First-principles data

## Rh2MoV (Cmmm)
r2SCAN meta-GGA results
average atomic basin volume of vanadium from Bader analysis: 10.0 Å3
average atomic basin volume of molybdenum from Bader analysis: 13.6 Å3
average atomic basin volume of rhodium from Bader analysis: 16.2 Å3

## C13H4F5N (P-1)
r²SCAN+rVV10 results
average atomic basin volume of carbon from Bader analysis: 9.0 Å3
average atomic basin volume of hydrogen from Bader analysis: 6.0 Å3
average atomic basin volume of nitrogen from Bader analysis: 14.8 Å3
average atomic basin volume of fluorine from Bader analysis: 15.2 Å3

## YNiCuAl (R3m)
r2SCAN meta-GGA results
average atomic basin volume of yttrium from Bader analysis: 16.0 Å3
average atomic basin volume of nickel from Bader analysis: 22.0 Å3
average atomic basin volume of copper from Bader analysis: 20.2 Å3
average atomic basin volume of aluminum from Bader analysis: 10.5 Å3

## Rh2TeSeBr2 (Cm)
r²SCAN+rVV10 results
average atomic basin volume of rhodium from Bader analysis: 16.4 Å3
average atomic basin volume of tellurium from Bader analysis: 28.8 Å3
average atomic basin volume of selenium from Bader analysis: 25.8 Å3
average atomic basin volume of bromine from Bader analysis: 28.0 Å3

## AlIn2Mg9 (P4/mmm)
r2SCAN meta-GGA results
average atomic basin volume of magnesium from Bader analysis: 10.5 Å3
average atomic basin volume of indium from Bader analysis: 54.6 Å3
average atomic basin volume of aluminum from Bader analysis: 56.8 Å3

## Cu4AgZn8 (I4/mmm)
r2SCAN meta-GGA results
average atomic basin volume of copper from Bader analysis: 12.7 Å3
average atomic basin volume of silver from Bader analysis: 18.6 Å3
average atomic basin volume of zinc from Bader analysis: 13.6 Å3

## Zn5Pt5Sr2 (Pmmm)
r2SCAN meta-GGA results
average atomic basin volume of strontium from Bader analysis: 18.0 Å3
average atomic basin volume of platinum from Bader analysis: 22.2 Å3
average atomic basin volume of zinc from Bader analysis: 14.5 Å3

## ZnCs2Se2 (Ibam)
r²SCAN+rVV10 results
average atomic basin volume of cesium from Bader analysis: 39.8 Å3
average atomic basin volume of zinc from Bader analysis: 13.9 Å3
average atomic basin volume of selenium from Bader analysis: 40.3 Å3

## SnNi7Sb2 (I4/mmm)
r2SCAN meta-GGA results
average atomic basin volume of nickel from Bader analysis: 12.7 Å3
average atomic basin volume of tin from Bader analysis: 14.8 Å3
average atomic basin volume of antimony from Bader analysis: 20.1 Å3

## post-perovskite RhCaO3
r2SCAN meta-GGA results
average atomic basin volume of calcium from Bader analysis: 10.7 Å3
average atomic basin volume of rhodium from Bader analysis: 11.0 Å3
average atomic basin volume of oxygen from Bader analysis: 11.3 Å3

## Cs2Rb2TeSe (P4mm)
r²SCAN+rVV10 results
average atomic basin volume of cesium from Bader analysis: 42.1 Å3
average atomic basin volume of rubidium from Bader analysis: 32.6 Å3
average atomic basin volume of tellurium from Bader analysis: 66.1 Å3
average atomic basin volume of selenium from Bader analysis: 54.0 Å3

## Mg16TaAl12 (I-43m)
r2SCAN meta-GGA results
average atomic basin volume of magnesium from Bader analysis: 7.9 Å3
average atomic basin volume of tantalum from Bader analysis: 24.9 Å3
average atomic basin volume of aluminum from Bader analysis: 33.7 Å3

## Ru3Sc3GeAs2 (P-62m)
r2SCAN meta-GGA results
average atomic basin volume of scandium from Bader analysis: 10.3 Å3
average atomic basin volume of ruthenium from Bader analysis: 19.2 Å3
average atomic basin volume of germanium from Bader analysis: 14.1 Å3
average atomic basin volume of arsenic from Bader analysis: 21.3 Å3

## Au3P11 (Cm)
r2SCAN meta-GGA results
average atomic basin volume of gold from Bader analysis: 24.8 Å3
average atomic basin volume of phosphorus from Bader analysis: 18.4 Å3

## La2Cu3GaGe4 (P-4m2)
r2SCAN meta-GGA results
average atomic basin volume of lanthanum from Bader analysis: 21.7 Å3
average atomic basin volume of copper from Bader analysis: 14.9 Å3
average atomic basin volume of gallium from Bader analysis: 16.7 Å3
average atomic basin volume of germanium from Bader analysis: 20.2 Å3

## Zn2La4N (C2/m)
r2SCAN meta-GGA results
average atomic basin volume of lanthanum from Bader analysis: 27.3 Å3
average atomic basin volume of zinc from Bader analysis: 29.5 Å3
average atomic basin volume of nitrogen from Bader analysis: 14.9 Å3